Computed values

Crystal  Space group  Theory  Remark  Magnetic moment per atom [μB/atom]
monoclinic Tm₉Cr₃Sb₄O₂₈  P2  r2SCAN+U  4f moments left out; the magnetic order is undecided  0.20